Computed values

- ordered Cd0.5Zn0.5O (#156): DFT (r2SCAN) lattice thermal conductivity along c at 300 K by the Boltzmann equation in r2SCAN 9.92 W/(m K)
- TaBO4 (I41/amd), temperature: 300: DFT (r2SCAN) lattice thermal conductivity along c at 300 K by the Boltzmann equation in r2SCAN 51.99 W/(m K), ratio of the lattice thermal conductivity to the linear expansion at 300 K in r2SCAN 15.04 MW/m